{"compound": "β-ErH2", "space_group": "Fm-3m", "method": "PBE", "unit cell volume (Z = 4) [Å³]": 134.5}
{"compound": "monoclinic Mo4ZrHfN6", "space_group": "C2/m, no. 12", "method": "PW91", "volume of the unit cell (24 atoms) [Å³]": 265.3, "volume per atom [Å³]": 11.05}
{"compound": "orthorhombic TaSi2C3", "space_group": "Cmc2_1, no. 36", "method": "r2SCAN+rVV10", "unit cell volume (Z = 4) [Å³]": 270.3}
{"compound": "tetragonal W2VB2", "space_group": "P4/mbm, no. 127", "method": "PET-OMAD-S (machine-learned potential)", "unit cell volume [Å³]": 107.0, "number of formula units Z": 2}
{"compound": "Cu3PdBr8", "space_group": "C2/m", "method": "r2SCAN+U+rVV10", "volume of the unit cell (24 atoms) [Å³]": 615.8}
{"compound": "orthorhombic Sn2ZnCdN4", "space_group": "Pmn2_1, no. 31", "method": "r2SCAN+rVV10", "volume of the conventional unit cell [Å³]": 229.4, "number of formula units Z": 2, "volume per atom [Å³]": 14.34}
{"compound": "cubic In3YTe4", "space_group": "Pm-3m, no. 221", "method": "r2SCAN+rVV10", "volume of the unit cell [Å³]": 245.7, "number of formula units Z": 1, "volume per atom [Å³]": 30.71}
{"compound": "orthorhombic TaZr2Ge6", "space_group": "C222, no. 21", "method": "MACE-MPA-0 (machine-learned potential)", "unit cell volume [Å³]": 311.0, "number of atoms in the cell": 18}
{"compound": "orthorhombic Ga4Ti2Hf", "space_group": "Immm, no. 71", "method": "SevenNet-0 (machine-learned potential)", "remark": "doubtful: it relaxed to a cell whose proportions differ from the given one's by over 8%", "cell volume V [Å³]": 239.2, "number of atoms in the cell": 14}
{"compound": "monoclinic BeCN2", "space_group": "Pc, no. 7", "method": "r2SCAN", "volume of the conventional unit cell [Å³]": 74.16, "number of atoms in the cell": 8}
{"compound": "ZrTi2", "space_group": "P6/mmm", "method": "PBE", "volume of the unit cell (3 atoms) [Å³]": 58.16}
{"compound": "orpiment (diarsenic trisulfide)", "method": "r2SCAN+rVV10", "unit-cell volume [Å³]": 472.4, "number of atoms in the cell": 20}
{"compound": "Gd3AsO3", "space_group": "C2/m", "method": "r2SCAN", "volume of the conventional unit cell (Z = 4) [Å³]": 511.3, "volume per atom [Å³]": 18.26}
{"compound": "trigonal Rb3LuB2O6", "space_group": "P-3m1, no. 164", "method": "r2SCAN", "cell volume [Å³]": 188.2, "number of atoms in the cell": 12}
{"compound": "gamma-TaNO", "method": "PET-MAD-S 1.6+D3(BJ) (machine-learned potential)", "conventional cell volume (Z = 8) [Å³]": 320.1}
{"compound": "Be2PdZnAl2", "space_group": "Pm", "method": "PBE", "unit-cell volume [Å³]": 174.4, "number of atoms in the cell": 12, "volume per atom [Å³]": 14.54}